Computed values

crystal	space group	functional	remark	result
LaBiOS2	P4/nmm	HSE06 with spin–orbit coupling	-	undoped Seebeck coefficient with scattering by density of states (600 K) -270 μV/K; undoped Seebeck coefficient with scattering by density of states (900 K) -202 μV/K
Cu2MgSe2	R-3m	r²SCAN with spin–orbit coupling	The undoped crystal's own electrons and holes change the coefficient by 10 μV/K or more up to 10¹⁸ per cm³ at 600 K and up to 10¹⁹ at 900 K, and the second set's often at heavier doping and lower temperature too. Those values, of which some even have their sign reversed, hang on the gap, and on giving electrons and holes the same relaxation time. r2SCAN usually makes a gap too narrow. HSE06 gives these bands a gap of 1.27 eV	undoped Seebeck coefficient with scattering by density of states (600 K) -527 μV/K; undoped Seebeck coefficient with scattering by density of states (900 K) -327 μV/K
SnAu2BaSe3S	P1	r²SCAN with spin–orbit coupling	The undoped crystal's own electrons and holes change the coefficient by 10 μV/K or more up to 10¹⁸ per cm³ at 900 K, and the second set's often at heavier doping and lower temperature too. Those values hang on the gap, and on giving electrons and holes the same relaxation time. r2SCAN usually makes a gap too narrow. HSE06 gives these bands a gap of 1.29 eV	undoped Seebeck coefficient with scattering by density of states (600 K) -53 μV/K; undoped Seebeck coefficient with scattering by density of states (900 K) 168 μV/K
AgAsSe2	R-3m	r²SCAN with spin–orbit coupling	The undoped crystal's own electrons and holes change the coefficient by 10 μV/K or more up to 10¹⁹ per cm³ at 300 K, up to 10²⁰ at 600 K and up to 10²⁰ at 900 K, and the second set's often at heavier doping and lower temperature too. Those values, of which some even have their sign reversed, hang on the gap, and on giving electrons and holes the same relaxation time. r2SCAN usually makes a gap too narrow. HSE06 gives these bands a gap of 0.36 eV	undoped Seebeck coefficient with scattering by density of states (300 K) -131 μV/K; undoped Seebeck coefficient with scattering by density of states (600 K) -108 μV/K; undoped Seebeck coefficient with scattering by density of states (900 K) -92 μV/K
MoLaN3	R3c	r²SCAN with spin–orbit coupling	The undoped crystal's own electrons and holes change the coefficient by 10 μV/K or more up to 10¹⁸ per cm³ at 900 K, and the second set's often at heavier doping and lower temperature too. Those values hang on the gap, and on giving electrons and holes the same relaxation time. r2SCAN usually makes a gap too narrow. HSE06 gives these bands a gap of 1.91 eV	undoped Seebeck coefficient with scattering by density of states (900 K) -104 μV/K
Ca2Ba2As2O	I4/mmm	HSE06 with spin–orbit coupling	-	undoped Seebeck coefficient with scattering by density of states (600 K) -263 μV/K; undoped Seebeck coefficient with scattering by density of states (900 K) -238 μV/K
RhSi	Pnma	r²SCAN with spin–orbit coupling	The undoped crystal's own electrons and holes change the coefficient by 10 μV/K or more up to 10²¹ per cm³ at 300 K, up to 10²¹ at 600 K and up to 10²¹ at 900 K, and the second set's often at heavier doping and lower temperature too. Those values, of which some even have their sign reversed, hang on the overlap, and on giving electrons and holes the same relaxation time. HSE06 gives these bands no gap	undoped Seebeck coefficient with scattering by density of states (300 K) -11 μV/K; undoped Seebeck coefficient with scattering by density of states (600 K) -24 μV/K; undoped Seebeck coefficient with scattering by density of states (900 K) -36 μV/K
AuCl	I41/amd	HSE06 with spin–orbit coupling	-	undoped Seebeck coefficient with scattering by density of states (900 K) -987 μV/K